Simulation summary

ordered InSe0.625S0.375 (space group Pm) by PET-OMat-S+D3(BJ) (machine-learned potential) => unit-cell volume 453.2 Å³, number of atoms in the cell 16
NiPd2Rh2 (space group Cm) by SevenNet-l3i5 (machine-learned potential) => unit-cell volume 142.1 Å³, number of atoms in the cell 10, volume per atom 14.21 Å³
HfS3Se3Zr2 (space group Cm) by rev-vdW-DF2 => unit-cell volume 427.3 Å³, number of formula units Z 2
SiZn4 (space group Cmmm) by r²SCAN+SOC => unit-cell volume 158.2 Å³, number of formula units Z 2
S5SnSr4 (space group I4) by r²SCAN+rVV10 => unit-cell volume 538.4 Å³, number of atoms in the cell 20
Ga2InN3 (space group P3m1) by TPSS => unit-cell volume 78.16 Å³, number of formula units Z 1
CGe3Si4 (space group P-43m) by GFN1-xTB (tight binding) => unit-cell volume (8 atoms) 155.9 Å³
W2Se3Te (space group P3m1) by rev-vdW-DF2 => unit-cell volume 130.4 Å³, number of atoms in the cell 6
gold monosulfide (AuS) (space group I41/a) by r²SCAN+rVV10 => unit-cell volume 638.4 Å³, number of formula units Z 16, volume per atom 19.95 Å³
Os2PuSi2 (space group I4/mmm) by LDA => unit-cell volume 160.6 Å³, number of atoms in the cell 10, volume per atom 16.06 Å³
Au3Pd3Y (space group R-3) by r²SCAN => unit-cell volume (hexagonal axes, Z = 6) 737.1 Å³, volume per atom 17.55 Å³
AlBGa4P6 (space group P3m1) by r²SCAN => unit-cell volume (Z = 1) 226.5 Å³
TiVRu2Si4 (space group P4/mmm) by r²SCAN => unit-cell volume 103.7 Å³, number of atoms in the cell 8
Co3PdPt3 (space group R3) by EAM (force field) => unit-cell volume (hexagonal axes) 277.1 Å³, number of atoms in the cell 21
AlAsGaN (space group P3m1) by PET-MAD-S 1.6 (machine-learned potential) => unit-cell volume 66.00 Å³, number of atoms in the cell 4
AgF8ScSr2 (space group I4/mmm) by HSE => unit-cell volume 352.5 Å³, number of formula units Z 2, volume per atom 14.69 Å³
Cr4LiN5 (space group I4/m) by r²SCAN => unit-cell volume 171.0 Å³, number of formula units Z 2
α-zirconium monosilicide (space group Pnma) by MS2 => unit-cell volume (8 atoms) 140.2 Å³
ordered CaTe0.5Se0.5 (space group R-3m) by r²SCAN+rVV10 => unit-cell volume (hexagonal axes) 345.2 Å³, number of atoms in the cell 12, volume per atom 28.77 Å³
SrPbS2 (space group I41/amd) by r²SCAN => unit-cell volume 434.4 Å³, number of atoms in the cell 16, volume per atom 27.15 Å³
vacancy-ordered double perovskite cesium titanium(IV) chloride by r²SCAN+rVV10 => unit-cell volume (36 atoms) 1045 Å³, volume per atom 29.04 Å³
MnP-type platinum monosilicide by revTPSS => unit-cell volume (Z = 4) 118.4 Å³
La2MnS6Sc (space group P21/c) by r²SCAN => unit-cell volume 439.4 Å³, number of atoms in the cell 20
AlNOZn (space group Pca21) by r²SCAN => unit-cell volume (16 atoms) 192.2 Å³
AgCu2Sr (space group R-3m) by mBEEF => unit-cell volume (hexagonal axes, Z = 3) 263.9 Å³
AgAuBi2K4 (space group C2/m) by GGA-PBE => unit-cell volume (16 atoms) 586.0 Å³
Sn6Si3C (space group R3m) by GGA-PBEsol => unit-cell volume (hexagonal axes) 783.0 Å³, number of atoms in the cell 30
Ca4PtAg (space group C2/c) by r²SCAN => unit-cell volume 720.1 Å³, number of formula units Z 4
HfGeTe4 (space group Cmc21) by HSE06+D3 => unit-cell volume 652.8 Å³, number of atoms in the cell 24
Al5Fe11W4 (space group I4/m) by r²SCAN => unit-cell volume (Z = 2) 509.6 Å³
GdTi4Fe5 (space group P4/m) by r²SCAN => unit-cell volume 150.4 Å³, number of formula units Z 1, volume per atom 15.04 Å³
LiNdOTe (space group P4/nmm) by r²SCAN+rVV10 => unit-cell volume (8 atoms) 164.9 Å³, volume per atom 20.61 Å³